crystal & space group & method & electronic DOS at the Fermi energy [per eV per atom] \\
\hline
BaAg2GaGe & P4/nmm & r²SCAN & 0.50 \\
YPd$_3$Zn$_9$ & C2/m & r²SCAN & 0.36 \\
Sc$_6$Co$_2$Pd & Immm & r²SCAN & 0.90 \\
TiCu$_2$ & I4/mmm & r²SCAN & 0.30 \\
La2FeAl4Ge2 & I4/mmm & r²SCAN & 0.28 \\
Mg$_{14}$SiBi & P$\bar{6}$m2 & r²SCAN & 0.37 \\
Ba$_4$CaInAl$_5$ & P$\bar{6}$m2 & r²SCAN & 0.58 \\
Y$_4$Mg$_5$Zr & P4/mmm & r²SCAN & 0.84 \\